First-principles data

HSE gives Cu(H3PO4)2(H2PO4)2 (P-1) a calculated energy band gap of 4.70 eV.